DFT results

Calculations on InV3O8 in P1 with HSE yield a κ-weighted median phonon MFP (HSE06, BTE, 300 K) of 21.7 nm and a four-phonon scattering fraction for heat-carrying phonons at 300 K (BTE, HSE06) of 7.0 %.

Calculations on nickel gallate (NiGa2O4) in Imma, #74 with HSE yield a κ-weighted median phonon MFP (HSE06, BTE, 300 K) of 240.6 nm and a four-phonon scattering fraction for heat-carrying phonons at 300 K (BTE, HSE06) of 3.6 %.